First-principles data

PET-MAD-S 1.6+D3(BJ) (machine-learned potential) gives C10H18Br2N4S2Sn (P-1) (-1.2% uniaxial strain along [010]) an axial stress under uniaxial loading (tensile positive) of -0.301 GPa.